Q: What does r2SCAN+SOC give for orthorhombic CaB5O7F3 (space group Cmc2_1)?
A: The r2SCAN+SOC band gap is 7.56 eV.

Task: estimate the r2SCAN+SOC result for monoclinic NaTl5I6 (space group C2/m).
Answer: r2SCAN+SOC band gap 2.23 eV

Task: estimate the r2SCAN+SOC result for Kurrol's salt (NaPO3) (space group P2_1/c).
Answer: r2SCAN+SOC band gap 5.91 eV

Task: estimate the r2SCAN+SOC result for rhombohedral Na2HfWO6 (space group R-3).
Answer: r2SCAN+SOC band gap 2.80 eV

Q: What does r2SCAN+SOC give for Hg3ZrS2Cl6 (space group P21/c)?
A: The r2SCAN+SOC band gap is 3.11 eV.

Task: estimate the r2SCAN+SOC result for LaHBrCl (space group R3m).
Answer: r2SCAN+SOC band gap 4.35 eV

Task: estimate the r2SCAN+SOC result for C24H22Cl6N6O4Zn (space group C2).
Answer: r2SCAN+SOC band gap 4.36 eV

Task: estimate the r2SCAN+SOC result for monoclinic NH4Zn(HPO4)(H2PO4) (space group P2_1/c).
Answer: r2SCAN+SOC band gap 5.38 eV

Task: estimate the r2SCAN+SOC result for trigonal AgTa(AsO4)2 (space group P-3m1).
Answer: r2SCAN+SOC band gap 3.27 eV

Q: What does r2SCAN+SOC give for monoclinic C16H10 (space group P2_1/c)?
A: The r2SCAN+SOC band gap is 2.37 eV.

Q: What does r2SCAN+SOC give for monoclinic LiBa2B5O10 (space group P2_1/m)?
A: The r2SCAN+SOC band gap is 5.52 eV.